Calculated properties

When Ti2Fe (I4/mmm) is calculated with EAM (force field) (remark: doubtful: it relaxed to a cell whose proportions differ from the given one's by over 8%), the volume of the conventional unit cell is 90.75 Å³ and the number of formula units Z is 2.

We ran LDA on LaCu2Si3 (P6/mmm) and found that its cell volume (Z = 1) is 93.33 Å³ and its volume per atom is 15.56 Å³.

We ran r²SCAN on CsNaTlBi (R3m) and found that its cell volume (hexagonal axes, Z = 3) is 496.1 Å³.

When GaI2 (Cm) is calculated with optB88-vdW, the volume of the conventional unit cell (Z = 4) is 499.2 Å³.

When Ta7Ir (Im-3m) is calculated with MS-B86bl, the unit cell volume is 273.4 Å³ and the number of atoms in the cell is 16.

When Ni3P (I-4) is calculated with r²SCAN, at 300 K with vibrations, the unit cell volume (Z = 8) is 344.6 Å³.

We ran AM05 on ordered W0.625Mo0.375 (R32) and found that its cell volume V (hexagonal axes) is 379.5 Å³, its number of atoms in the cell is 24 and its volume per atom is 15.81 Å³.

When CaPtAl3 (I4mm) is calculated with vdW-DF3-opt1, the unit cell volume is 195.9 Å³ and the number of atoms in the cell is 10.